First-principles data

1. Ta2FeCo (space group Amm2, no. 38): DFT-r2SCAN density of states at the Fermi energy 0.69 per eV per atom
2. Na3Mn4F12 (space group Im-3, no. 204): r2SCAN+U density of states at the Fermi energy 0.18 per eV per atom